Crystal & Symmetry & System & Functional & Remark & Result \\
\hline
GaLiOS & Pmc2$_{1}$ & - & DFT (r2SCAN) & - & field gradient Vzz (S) -9.45 ×10²¹ V/m²; field gradient's asymmetry (S) 0.56; quadrupole coupling size (S) 15.9 MHz; highest NQR line (S) 8.33 MHz \\
SrNiH3 & P63/mmc & (11-20) surface, no spin & DFT (r2SCAN) & - & surface energy 0.86 J/m² \\
Y4TeS2 & R-3m & - & r2SCAN+rVV10 & - & wavelength (dip in reflectance) 430 nm; reflectance (dip in reflectance) 25 % \\
Al2Se2ClBr & Cm & on the lattice of Al2Te2ClBr & BLYP+D3 & - & calculated smallest direct gap 2.769 eV \\
Ba2Mn2Sb2O & P63/mmc & (0001) surface, ending in Mn over Sb, from the bulk band edges & r2SCAN+rVV10 & - & surface ionization energy 4.77 eV \\
SbPS4 & P-1 & Te on Sb's site, site 2i at 0.14 0.98 0.34, in the growth that favours it most & r2SCAN+rVV10 with HSE06 band edges & - & formation energy with Fermi level at valence band top (charge +1) -0.81 eV; formation energy with Fermi level at valence band top (charge 0) 0.46 eV; formation energy with Fermi level at valence band top (charge -1) 1.79 eV \\
Pna21 BeSiN2(010) on P42/mnm MgSb2O6(101) & - & - & r2SCAN+rVV10 & - & work of separation 2.30 J/m²; shortest distance across 1.61 Å; interface dipole -0.307 eV \\
perovskite bismuth indate & Pna2$_{1}$ & neutral O-site vacancy, 4a site (0.05, 0.61, 0.46), O-rich conditions & DFT (r2SCAN) & - & formation energy 3.97 eV \\
tetraarsenic triselenide & R$\bar{3}$m & at a pressure of 3 GPa & MACE-MPA-0+D3(BJ) (machine-learned potential) & - & lowest optical phonon at the zone centre (negative if imaginary) 57.93 cm⁻¹ \\
In$_{4}$LiSe$_{5}$ & P$\bar{3}$m1 & - & DFT (r2SCAN) & - & density 4.93 g/cm³; energy above competing phases 40 meV/atom; cohesive energy 3.17 eV/atom \\
FeGaS$_{7}$Sm$_{3}$ & P6$_{3}$ & - & DFT (r2SCAN) & - & largest spin moment within a sphere without 4f moments 3.34 μB; mean spin splitting in the top 1 eV of filled states 0.017 eV; mean spin splitting in the bottom 1 eV of empty states 0.008 eV; best other order less best altermagnet 0.0 meV per magnetic atom \\
PS$_{4}$Si$_{3}$Y$_{8}$ & R$\bar{3}$m & - & DFT (r2SCAN) & - & interband ε2 (3 eV) 8.0; interband ε2 (5 eV) 6.5 \\
SrPdO(AsO4) & C2/c & - & DFT (r2SCAN) & - & largest spin moment within a sphere 0.22 μB; mean spin splitting in the top 1 eV of filled states 0.030 eV; mean spin splitting in the bottom 1 eV of empty states 0.024 eV; best other order less best altermagnet -0.3 meV per magnetic atom \\
Cd7Cu & Fmmm & - & PET-OMat-S (machine-learned potential) & - & volume 21.2 Å³ per atom \\
AlCoRu & F$\bar{4}$3m & neutral Al on the Co site, 24-atom supercell & DFT-PBEsol & - & density of states within about 0.4 eV of the Fermi level 0.927 states/eV per atom; spin polarisation near the Fermi level -1.74 %; net spin moment of the cell 15.08 μB; largest spin moment on one atom 1.669 μB \\
Mg2Ni2RuZn5 & P4/mbm & - & DFT (r2SCAN) & - & field gradient Vzz (Mg) 2.38 ×10²¹ V/m²; field gradient's asymmetry (Mg) 0.92; quadrupole coupling size (Mg) 11.5 MHz; highest NQR line (Mg) 3.07 MHz; field gradient Vzz (Ni) -1.89 ×10²¹ V/m²; field gradient's asymmetry (Ni) 0.63 \\
BiCsNa$_{2}$ & Fm$\bar{3}$m & - & PET-OMat-S (machine-learned potential) & - & lowest optical phonon at the zone centre (negative if imaginary) 47.78 cm⁻¹ \\
Zr2Rh5GaB2 & P4/mbm & - & DFT (r2SCAN) & - & states at the Fermi level per eV per atom of its element (Zr 4d) 0.58; states at the Fermi level per eV per atom of its element (Rh 4d) 0.35; states at the Fermi level per eV per atom of its element (Ga 4s) 0.035; states at the Fermi level per eV per atom of its element (Ga 4p) 0.13; states at the Fermi level per eV per atom of its element (B 2p) 0.13 \\
full-Heusler AuBa$_{2}$Sb & - & - & hybrid DFT (HSE06) & - & calculated smallest direct gap 1.395 eV \\
MnSbSe4 & P2/m & - & r2SCAN+rVV10 & - & magnetisation 0.22 T; spin polarisation at Fermi level 0.0 % \\
film of TiAl(101) on Sr-terminated SrHfO$_{3}$(101) & - & - & r2SCAN+rVV10 & this method failed a lab check: a work of adhesion's change between two substrates & work of separation 1.28 J/m²; work of adhesion (at most twice the metal's surface energy) 1.28 J/m²; contact angle 112 degrees \\
Sc$_{2}$Sn$_{3}$Ti$_{3}$Zr & Amm2 & - & DFT-PBEsol & - & volume 20.5 Å³ per atom \\
BMoNdO$_{6}$ & P2$_{1}$/c & - & DFT (r2SCAN) & - & field gradient Vzz (Mo) 10.4 ×10²¹ V/m²; field gradient's asymmetry (Mo) 0.12; quadrupole coupling size (Mo) 5.56 MHz; highest NQR line (Mo) 1.66 MHz; field gradient Vzz (B) 2.74 ×10²¹ V/m²; field gradient's asymmetry (B) 0.49 \\
CaS$_{8}$Ti$_{4}$ & C2/m & - & hybrid DFT (HSE06) & - & sizes of the largest moments within atomic spheres (Ti) 0.58 μB \\
Cl$_{7}$OSTa & Pnma & - & r2SCAN+rVV10 & - & mean Bader charge (Ta) 2.64 e; mean Bader charge (O) -1.31 e; mean Bader charge (S) 1.70 e; mean Bader charge (Cl) -0.43 e \\
FSe$_{2}$ & P1 & - & r2SCAN+rVV10 & - & electrons per atom (filled shells, Se 4p) 3.5; band centre from the valence band top (filled shells, Se 4p) -3.63 eV; electrons per atom (filled shells, F 2p) 5.5; band centre from the valence band top (filled shells, F 2p) -4.68 eV \\
Bi$_{2}$MnO$_{6}$Zn & R3 & - & r2SCAN+U & - & highest phonon frequency 662 cm-1; highest longitudinal phonon frequency at gamma 660 cm-1; mean phonon frequency 305 cm-1; Debye temperature of the mean phonon frequency 585 K; widest phonon gap 29 cm-1; zero point energy 56.7 meV/atom \\
AgCsSe & P4/nmm & - & DFT-PBEsol & - & elastic Debye temperature 147.0 K \\
IrO$_{5}$Ru & C222$_{1}$ & - & r2SCAN+U+rVV10 & - & volume 10.5 Å³ per atom \\
CP$_{2}$Ti$_{4}$ & Pbam & - & DFT (r2SCAN) & - & elastic constant (C44) 85.0 GPa; elastic constant (C55) 116 GPa; elastic constant (C66) 105 GPa \\
InSb$_{3}$Sn$_{2}$ & I4/mmm & - & r2SCAN+rVV10 & - & states at the Fermi level 0.50 per eV per atom \\
tin(II) monofluorophosphate & P2$_{1}$/c & - & r2SCAN+rVV10 & - & shear modulus 21.2 GPa; Young's modulus 50.0 GPa; Poisson ratio 0.18; density 4.14 g/cm³; hydrostatic bulk modulus 22.9 GPa; universal anisotropy index 0.90 \\